First-principles data

- BeGeAsP in I2₁2₁2₁, #24, n-type conduction: r2SCAN + SOC (remark: The undoped crystal's own electrons and holes change the coefficient by 10 μV/K or more up to 10¹⁸ per cm³ at 900 K, and the second set's often at heavier doping and lower temperature too. Those values hang on the gap, and on giving electrons and holes the same relaxation time. r2SCAN usually makes a gap too narrow. HSE06 gives these bands a gap of 1.32 eV) peak thermoelectric power factor per relaxation time at 300 K 6.5 ×10¹⁰ W/(m K² s), peak thermoelectric power factor per relaxation time at 600 K 27 ×10¹⁰ W/(m K² s), peak thermoelectric power factor per relaxation time at 900 K 59 ×10¹⁰ W/(m K² s)
- Ag₃Hg₂In₃Te₈ in P4̄, #81, n-type conduction: HSE06 + SOC peak thermoelectric power factor per relaxation time at 300 K 0.91 ×10¹⁰ W/(m K² s), peak thermoelectric power factor per relaxation time at 600 K 3.6 ×10¹⁰ W/(m K² s), peak thermoelectric power factor per relaxation time at 900 K 8.2 ×10¹⁰ W/(m K² s)
- AgSn₂TeS₃ in R3̄m, #166, positive charge carriers (holes): HSE06 + SOC peak thermoelectric power factor per relaxation time at 300 K 16 ×10¹⁰ W/(m K² s), peak thermoelectric power factor per relaxation time at 600 K 29 ×10¹⁰ W/(m K² s), peak thermoelectric power factor per relaxation time at 900 K 35 ×10¹⁰ W/(m K² s)
- SiAs₄Se₈ in F4̄3m, #216, n-type conduction: HSE06 + SOC peak thermoelectric power factor per relaxation time at 300 K 7.9 ×10¹⁰ W/(m K² s), peak thermoelectric power factor per relaxation time at 600 K 21 ×10¹⁰ W/(m K² s), peak thermoelectric power factor per relaxation time at 900 K 35 ×10¹⁰ W/(m K² s)